DFT results

intermetallic PtAg6Au5 in Immm, No. 71 by r2SCAN -> electronic density of states N(EF) with SO coupling 0.24 per eV per atom
intermetallic Na3AuIn2 in Fd-3m, No. 227 by r2SCAN -> electronic density of states N(EF) with SO coupling 0.43 per eV per atom
Ag2TeSe in P1, No. 1 by r2SCAN+rVV10 -> electronic density of states N(EF) with SO coupling 0.53 per eV per atom
silver iridium sulfide (AgIr5S8) in F-43m, No. 216 by r2SCAN -> electronic density of states N(EF) with SO coupling 0.42 per eV per atom
Ca2Rh4AgSb3 in P-4m2 by r2SCAN -> electronic density of states N(EF) with SO coupling 0.56 per eV per atom
silver rhenium bromide (Ag3ReBr8) in C222, No. 21 by r2SCAN+rVV10 -> electronic density of states N(EF) with SO coupling 0.41 per eV per atom
intermetallic Ca2ZrPt4Ga3 in P-4m2, No. 115 by r2SCAN -> electronic density of states N(EF) with SO coupling 0.50 per eV per atom
Pa2BeB10 in Pbam by r2SCAN -> electronic density of states N(EF) with SO coupling 0.50 per eV per atom